DFT results

Within r2SCAN+rVV10, Cu₂PuS₃ (P2₁/m, monoclinic) is found to have a ρλ product along the least favorable axis of 403 ×10⁻¹⁶ Ω m² and a spin polarization of the current of 89 %.
Within MACE-MPA-0 (machine-learned potential), TiV₂MoO₆ (R3, rhombohedral) (remark: doubtful: it relaxed to a cell whose proportions differ from the given one's by over 8%) is found to have a c44 of 86.63 GPa, a Poisson's ratio (Hill) of 0.347, a speed of sound (longitudinal, polycrystalline) of 7.316 km/s, an aggregate shear-wave velocity V_S of 3.538 km/s and a Debye temperature from elastic constants of 528.0 K.
As on Se's site in CdBe2Se3 (Fdd2) was studied in the study of a defect (r2SCAN, against HSE06's band edges, with one trapped carrier's self-interaction removed), where its energy of formation of the defect with the Fermi energy at the gap centre, in the growth limit that favours it equals 0.40 eV.
SnSi₄ (Imm2, orthorhombic) was studied in TPSS (remark: doubtful: it includes the strain energy of another functional's geometry), where its ΔE_f equals 0.1 eV atom⁻¹.